With r²SCAN, we obtain for KNiRhS3 (space group P2_1/m, No. 11) a net moment per formula unit of 0.00 μB. With optB86b-vdW, we obtain for ReRu (space group Pm-3m) a total spin moment per formula unit of 0.32 μB. Calculations on LiMg2In (space group Fm-3m) with GGA-PBE yield a total spin moment per formula unit of 0.00 μB. Calculations on Cd2ZnTe3 (space group Cc, No. 9) with r2SCAN+rVV10 yield a total spin moment of 0.00 μB per formula unit. Calculations on spinel LiV2O4 with r2SCAN+U yield a magnetic moment of 3.00 μB/formula unit. With r²SCAN, we obtain for Ca3Rh4Ga4 (space group I-43m, No. 217) a total spin moment of 0.00 μB/formula unit. With HSE, we obtain for Ba2HfTiO6 (space group Fm-3m) a M_tot per f.u. of 0.00 Bohr magnetons. With r²SCAN, we obtain for HoPtGe (space group Pnma, No. 62) (remark: 4f moments left out) a total spin moment of 0.00 μB per formula unit.